DFT results

MoNbSeTe3 [P3m1], ε_biax = +3% in the (0001) plane, all other strains zero | r²SCAN+rVV10 | lowest zone-center optical phonon frequency (negative if imaginary) 19.06 cm-1
AgRe/a-HfO2 | r²SCAN with HSE06 band edges (remark: a learned potential made the glass; doubtful) | barrier height ΦBp 3.976 eV
GaCu3O3 [P1] | DFT (r2SCAN) | formation energy from the elements -1.05 eV per atom
BeCaBaSb2 [Cmc21] | PET-MAD-S 1.6+D3(BJ) (machine-learned potential) | average volume per atom 29.4 Å³ per atom